First-principles data

Calculations on Ba4 O1 Sb1 Sn1 (space group Cmcm, orthorhombic) with r2SCAN+rVV10 yield a calculated E_g^SOC of 0.00 eV.
With DFT-HSE06, we obtain for Sr3Ta2O7 (space group I4/mmm) a calculated E_g^SOC of 0.00 eV.
Calculations on Co3 Sn4 (space group R-3m, rhombohedral) with DFT-r2SCAN yield a calculated E_g^SOC of 0.00 eV.
With DFT-r2SCAN, we obtain for Ir6 Ni1 W5 (space group Immm, orthorhombic) a calculated E_g^SOC of 0.00 eV.
With DFT-r2SCAN, we obtain for Co3AuAl4 (space group P4/mmm) a calculated E_g^SOC of 0.00 eV.
With r2SCAN+rVV10, we obtain for Ba6 P1 Sb2 (space group P2_1/c, monoclinic) a calculated E_g^SOC of 0.00 eV.
Calculations on Ca2MgZnBi4 (space group I-4m2) with r2SCAN+rVV10 yield a calculated E_g^SOC of 0.00 eV.
Calculations on Zn2AuTe3 (space group Cc) with DFT-HSE06 yield a calculated E_g^SOC of 0.00 eV.
Calculations on a random alloy of Sn0.929Hf0.071O2 (space group P42/mnm) with DFT-HSE06 yield a calculated E_g^SOC of 3.07 eV and a calculated band gap bowing parameter of -0.32 eV.
Calculations on Ir4 Mn1 Si3 Zr2 (space group P-4m2, tetragonal) with DFT-r2SCAN yield a calculated E_g^SOC of 0.00 eV.
With r2SCAN+rVV10, we obtain for Cu3 Te4 W1 (space group P-43m, cubic) a calculated E_g^SOC of 0.00 eV.
Calculations on TiTa3Cr8 (space group R3m) with DFT-r2SCAN yield a calculated E_g^SOC of 0.00 eV.
Calculations on a chemically disordered alloy of Lu1.25Sc0.75O3 (space group Ia-3, cubic) with DFT-HSE06 yield a calculated E_g^SOC of 5.52 eV.
With DFT-r2SCAN, we obtain for Sc3HfAg2 (space group P4/mmm) a calculated E_g^SOC of 0.00 eV.
With DFT-r2SCAN, we obtain for Ag1 Ir3 Sc4 (space group R-3m, rhombohedral) a calculated E_g^SOC of 0.00 eV.
Calculations on Hf2Nb3Ge4 (space group Pnma) with DFT-r2SCAN yield a calculated E_g^SOC of 0.00 eV.
Calculations on Cr1 Se2 Sn1 (space group P2_1/m, monoclinic) with r2SCAN+rVV10 yield a calculated E_g^SOC of 0.00 eV.
With DFT-HSE06, we obtain for a chemically disordered alloy of Zn0.756Mg0.244Te (space group F-43m, cubic) a calculated E_g^SOC of 2.21 eV and a calculated band gap bowing parameter of 0.49 eV.
Calculations on Mn1 O12 Sr4 Ti3 (space group Im-3m, cubic) with DFT-HSE06 yield a calculated E_g^SOC of 3.08 eV.
With DFT-HSE06, we obtain for Pd2 Te3 (space group R-3m, rhombohedral) a calculated E_g^SOC of 0.00 eV.
Calculations on Al1 Au11 Ca1 (space group C2/m, monoclinic) with DFT-r2SCAN yield a calculated E_g^SOC of 0.00 eV.
Calculations on Au1 Cu2 Sr8 (space group C2/m, monoclinic) with DFT-r2SCAN yield a calculated E_g^SOC of 0.00 eV.
With DFT-r2SCAN, we obtain for MnAu6Al (space group I4/mmm) a calculated E_g^SOC of 0.00 eV.
With r2SCAN+rVV10, we obtain for Pu3 Rb2 Se6 (space group C2/m, monoclinic) a calculated E_g^SOC of 0.00 eV.